crystal & space group & functional & E_exfol [meV/Å²] & exfoliation energy per atom [meV atom⁻¹] & monolayer ionization energy [eV] & monolayer electron affinity [eV] \\
\hline
NbS2F2 & P-1, no. 2 & r2SCAN+rVV10 & 16.3 & 45 & 5.73 & 3.82 \\